Computed values

Task: estimate the r2SCAN with spin-orbit coupling, self-consistent result for ZrCo3 (R-3m).
Answer: K (self-consistent r2SCAN+SOC) 1.23 MJ/m³ and self-consistent r2SCAN magnetic anisotropy energy per magnetic atom 0.137 meV